Calculated properties

DD-r2SCANH run on monoclinic sulfuric acid (H2SO4) (No. 15), P = 1.5 GPa finished: calculated lowest direct band-gap energy E_dir = 11.87 eV
r2SCAN run on Heusler Co2MnSi (No. 225) finished: interband ε_2 at 0.5 eV = 29, interband ε_2 at 0.75 eV = 12, interband ε_2 at 1 eV = 8.9, interband ε_2 at 1.25 eV = 8.4, interband ε_2 at 1.5 eV = 7.0, interband ε_2 at 2 eV = 9.3